Computed values

At the r²SCAN+rVV10 level, rhombohedral As3 Ge1 La8 Te4 in R3̄m shows a ⟨V_Bader⟩(La) of 23.9 Å^3, a ⟨V_Bader⟩(Ge) of 37.0 Å^3, a ⟨V_Bader⟩(As) of 36.1 Å^3 and a ⟨V_Bader⟩(Te) of 42.6 Å^3. According to r2SCAN, tetragonal Au1 Pt9 Rh2 in P4/mmm has a ⟨V_Bader⟩(Rh) of 13.4 Å^3, a ⟨V_Bader⟩(Pt) of 15.7 Å^3 and a ⟨V_Bader⟩(Au) of 15.6 Å^3. According to r²SCAN+U, monoclinic Fe1 Ga2 O6 V1 in C2/c has a ⟨V_Bader⟩(Fe) of 9.4 Å^3, a ⟨V_Bader⟩(Ga) of 8.6 Å^3, a ⟨V_Bader⟩(V) of 6.9 Å^3 and a ⟨V_Bader⟩(O) of 12.7 Å^3. At the r²SCAN+rVV10 level, CsNbBr6 in C2/c shows a ⟨V_Bader⟩(Cs) of 36.8 Å^3, a ⟨V_Bader⟩(Nb) of 12.1 Å^3 and a ⟨V_Bader⟩(Br) of 35.1 Å^3. According to r2SCAN, monoclinic Cs2 Ir1 O6 Rb3 in C2/m has a ⟨V_Bader⟩(Cs) of 32.1 Å^3, a ⟨V_Bader⟩(Rb) of 26.4 Å^3, a ⟨V_Bader⟩(Ir) of 10.6 Å^3 and a ⟨V_Bader⟩(O) of 15.4 Å^3. At the r²SCAN+U level, ludlamite (Fe₃(PO₄)₂·4H₂O) shows a ⟨V_Bader⟩(Fe) of 10.1 Å^3, a ⟨V_Bader⟩(H) of 1.5 Å^3, a ⟨V_Bader⟩(P) of 2.8 Å^3 and a ⟨V_Bader⟩(O) of 14.7 Å^3. According to r²SCAN+rVV10, monoclinic Cs3 Te4 Tl2 in C2/c has a ⟨V_Bader⟩(Cs) of 41.9 Å^3, a ⟨V_Bader⟩(Tl) of 30.3 Å^3 and a ⟨V_Bader⟩(Te) of 55.2 Å^3. According to r2SCAN, triclinic Al4 Au6 Ba1 in P1 has a ⟨V_Bader⟩(Ba) of 25.2 Å^3, a ⟨V_Bader⟩(Au) of 27.7 Å^3 and a ⟨V_Bader⟩(Al) of 8.4 Å^3. According to r2SCAN, orthorhombic Ir1 Pt1 Ta1 V1 in Pmmm has a ⟨V_Bader⟩(Ta) of 12.8 Å^3, a ⟨V_Bader⟩(V) of 9.7 Å^3, a ⟨V_Bader⟩(Ir) of 18.8 Å^3 and a ⟨V_Bader⟩(Pt) of 18.8 Å^3. According to r²SCAN+rVV10, rhombohedral Cl6 Cs4 Sr1 in R3̄c has a ⟨V_Bader⟩(Cs) of 38.4 Å^3, a ⟨V_Bader⟩(Sr) of 18.1 Å^3 and a ⟨V_Bader⟩(Cl) of 36.5 Å^3. At the r2SCAN level, hexagonal Cr3 Cs1 Se3 in P6₃/m shows a ⟨V_Bader⟩(Cs) of 38.7 Å^3, a ⟨V_Bader⟩(Cr) of 13.5 Å^3 and a ⟨V_Bader⟩(Se) of 34.6 Å^3. At the r²SCAN+rVV10 level, rhombohedral Cl6 Hg1 Pa1 Rb2 in R3 shows a ⟨V_Bader⟩(Rb) of 28.9 Å^3, a ⟨V_Bader⟩(Hg) of 46.2 Å^3, a ⟨V_Bader⟩(Pa) of 19.6 Å^3 and a ⟨V_Bader⟩(Cl) of 35.9 Å^3. According to r2SCAN, tetragonal ordered TiCuGe₀.₅Si₀.₅As in P4̄m2 has a ⟨V_Bader⟩(Ti) of 10.3 Å^3, a ⟨V_Bader⟩(Cu) of 11.9 Å^3, a ⟨V_Bader⟩(Ge) of 17.8 Å^3, a ⟨V_Bader⟩(Si) of 16.6 Å^3 and a ⟨V_Bader⟩(As) of 20.0 Å^3. According to r2SCAN, orthorhombic Al1 Fe1 Sc1 in Imma has a ⟨V_Bader⟩(Sc) of 11.8 Å^3, a ⟨V_Bader⟩(Fe) of 20.7 Å^3 and a ⟨V_Bader⟩(Al) of 16.1 Å^3. At the r²SCAN+rVV10 level, triclinic Se9 Ta2 in P1̄ shows a ⟨V_Bader⟩(Ta) of 13.1 Å^3 and a ⟨V_Bader⟩(Se) of 28.4 Å^3. At the r2SCAN level, tetragonal As2 Ba1 O1 Ti2 in P4/mmm shows a ⟨V_Bader⟩(Ba) of 26.9 Å^3, a ⟨V_Bader⟩(Ti) of 10.0 Å^3, a ⟨V_Bader⟩(As) of 30.9 Å^3 and a ⟨V_Bader⟩(O) of 12.4 Å^3.